First-principles data

At the anisotropic Eliashberg theory in PBEsol level, H5Li4Rh (I4/m) shows a critical temperature within the anisotropic Migdal–Eliashberg formalism of 5.9 K.